DFT results

HSE06 run on In3Al3P5Bi (space group Cm) finished: mean distance from the Bi site to its 4 nearest neighbours = 2.686 Å